{"formula": "half-Heusler IrTiSb", "xc": "PET-OMAD-S (machine-learned potential)", "volume of the unit cell [Å³]": 229.1, "number of atoms in the cell": 12}
{"formula": "Pd3Co", "sg": "Pmm2", "xc": "DFT (r2SCAN)", "volume of the unit cell [Å³]": 57.12, "number of atoms in the cell": 4, "volume per atom [Å³]": 14.28}
{"formula": "AgRuNb2", "sg": "P4/mmm", "xc": "vdW-DF2", "volume of the unit cell (4 atoms) [Å³]": 73.60, "volume per atom [Å³]": 18.40}
{"formula": "Mn19MgO20", "sg": "C2/m", "xc": "r²SCAN+U", "volume of the unit cell [Å³]": 871.2, "number of atoms in the cell": 80}
{"formula": "Al2Ag3Ta", "sg": "P63/mmc", "xc": "hybrid DFT (HSE06)", "volume of the unit cell (Z = 2) [Å³]": 204.1}
{"formula": "L12 Al3Lu", "xc": "DFT (PBEsol)", "volume of the unit cell [Å³]": 71.50, "number of atoms in the cell": 4}
{"formula": "TiPS", "sg": "P4/nmm", "xc": "DFT (r2SCAN)", "volume of the unit cell [Å³]": 88.63, "number of atoms in the cell": 6, "volume per atom [Å³]": 14.77}
{"formula": "Ca2Pt2Cd", "sg": "Immm", "xc": "DFT (r2SCAN)", "volume of the unit cell [Å³]": 222.7, "number of formula units Z": 2}